With r2SCAN+D3(BJ), we obtain for orthorhombic CdHgTe₂ (No. 31) a cell volume of 278.3 Å³ and a number of formula units Z of 2.
With rev-vdW-DF2, we obtain for tetragonal NaCd₂GaSe₄ (No. 121) a conventional cell volume (Z = 2) of 457.6 Å³.